* In<sub>2</sub>Ti<sub>6</sub>CO [Fm-3m]: r²SCAN formation energy -0.94 eV/atom